Computed values

half-Heusler CoHfSb / DFT-PBE / mass density: 10.66 g cm⁻³ / atomisation energy per atom: 5.39 eV atom⁻¹
Cs2TeI6 in Fm-3m / r²SCAN+rVV10 / mass density: 4.81 g cm⁻³ / energy above the convex hull of competing phases: -81 meV/atom / atomisation energy per atom: 2.37 eV atom⁻¹; vs experiment: density 4.7 g/cm³ (cubic)